DFT results

Formula; Symmetry; Method; Holes' deformation potential [eV]
Lu2S3; R-3c; strained cells' levels (r²SCAN, without spin-orbit coupling); 2.1